* beta-HfMo2O8 (C2/c): HSE06, on the structure from r2SCAN, of the electrons alone, at long wavelengths birefringence at the HSE06 level 0.053, HSE06 refractive index 2.048
* MoSeTe (Pnma): HSE06, on the structure from r2SCAN+rVV10, of the electrons alone, at long wavelengths birefringence at the HSE06 level 1.501, HSE06 refractive index 3.645